Simulation summary

r2SCAN predicts that ScNiC2 (Amm2) has a unit cell volume (8 atoms) of 84.64 Å³ and a volume per atom of 10.58 Å³.
r2SCAN predicts that Sr4Nb3O10 (I4/mmm) has a unit cell volume of 467.5 Å³, a number of atoms in the cell of 34 and a volume per atom of 13.75 Å³.
PBE predicts that Ta2NbCN2 (P3m1) has a unit cell volume of 66.63 Å³ and a number of formula units Z of 1.
r2SCAN predicts that MnAl3 (P63/mmc) has a unit cell volume (Z = 6) of 369.1 Å³.
PBE predicts that C16 Zr2Ni (I4/mcm) has a unit cell volume (Z = 4) of 221.4 Å³.
HSE06 gives R-niobium pentoxide a unit cell volume (Z = 2) of 194.6 Å³.
r2SCAN gives YCuO2 (P4/nmm) a unit cell volume (8 atoms) of 99.92 Å³ and a volume per atom of 12.49 Å³.
PBE predicts that Na2NiF6 (Fm-3m) has a unit cell volume of 460.6 Å³, a number of formula units Z of 4 and a volume per atom of 12.79 Å³.
PBE predicts that BaSn2P2 (R-3m) has a unit cell volume (hexagonal axes, Z = 3) of 425.7 Å³.
r2SCAN predicts that La4Mg3Ge (P4/mmm) has a unit cell volume of 241.2 Å³ and a number of atoms in the cell of 8.
PET-OMat-S (machine-learned potential) gives SnGeO4 (P21/c) a unit cell volume of 133.6 Å³ and a number of atoms in the cell of 12.
PET-OMat-S+D3(BJ) (machine-learned potential) gives hafnium diselenide (R-3m) a unit cell volume (hexagonal axes, 27 atoms) of 661.2 Å³.